* SrCaTiSnO6 (space group I-4, no. 82): GGA-PBEsol conventional cell volume (20 atoms) 243.1 Å³, volume per atom 12.15 Å³
* SrCuN (space group P4_2/mmc, no. 131): DFT-LDA conventional cell volume 97.78 Å³, number of formula units Z 2
* ZrMoN2 (space group Pnma, no. 62): HSE06 hybrid DFT conventional cell volume 173.1 Å³, number of formula units Z 4
* aluminum nitride (space group P6_3/mmc, no. 194): DFT-LDA conventional cell volume (Z = 2) 59.01 Å³, volume per atom 14.75 Å³
* PuTc4As2 (space group Cmmm): r2SCAN meta-GGA conventional cell volume 238.0 Å³, number of formula units Z 2
* CaNiAs (space group I4_1md, no. 109): r2SCAN meta-GGA conventional cell volume (12 atoms) 228.0 Å³, volume per atom 19.00 Å³
* titanium monosulfide (space group I4_1md, no. 109): r2SCAN meta-GGA conventional cell volume (Z = 4) 118.5 Å³
* GaCr3Te6 (space group P3m1, no. 156): r2SCAN+rVV10 conventional cell volume (Z = 4) 1090 Å³, volume per atom 27.26 Å³
* Mn4InAl (space group Cmmm, no. 65): HSE06 hybrid DFT (remark: doubtful: it relaxed to a cell whose proportions differ from the given one's by over 8%) conventional cell volume 149.0 Å³, number of formula units Z 2, volume per atom 12.42 Å³
* Zr6RhGa (space group F4_132, no. 210): OFR2 conventional cell volume 1289 Å³, number of formula units Z 8
* Ir3Ag4Cu (space group P2/m): GGA-PBEsol conventional cell volume 120.4 Å³, number of atoms in the cell 8
* Hf2Ir2CoNiAl2 (space group P-4m2): r2SCAN meta-GGA conventional cell volume 118.3 Å³, number of formula units Z 1